Computed values

Formula  Space group  Functional  Electron band mass [m_e]
K2Pt(CN)4I2  P21/c  r2SCAN  1.10
H2SO5  Pbca  r2SCAN+rVV10  2.20